DFT results

formula; symmetry; functional; distance to the next valence band [eV]
trigonal CsK2Sc(PO4)2; No. 164; r2SCAN; 0.00
orthorhombic BaLaBiO4; No. 74; r2SCAN; 0.30
LuZrF7; P21; r2SCAN; 0.00
hexagonal Cs4RbNaBi2; No. 187; r2SCAN+rVV10; 0.16
TlPbI2Cl; Cmcm; r2SCAN+rVV10; 0.09
monoclinic Na3NdTb2Se6; No. 12; r2SCAN+rVV10; 0.00
tetragonal phosphonium bromide (PH4Br); No. 129; r2SCAN+rVV10; 0.00
trigonal CdZn4S5; No. 156; r2SCAN; 0.00
triclinic C9H13NO3; No. 2; r2SCAN+rVV10; 0.22
tetragonal Cs2SrH4; No. 139; r2SCAN+rVV10; 0.26
orthorhombic Mg2(PO4)Cl; No. 33; r2SCAN; 0.00
rhombohedral SrBiO3; No. 146; r2SCAN; 0.99